Simulation summary

Crystal & Symmetry & Functional & Mean Bader charge (Sc) [e] & Mean Bader charge (Ir) [e] & Mean Bader charge (Al) [e] \\
\hline
Al₃IrSc₂ & R-3m & r2SCAN meta-GGA & 1.48 & -4.27 & 0.43 \\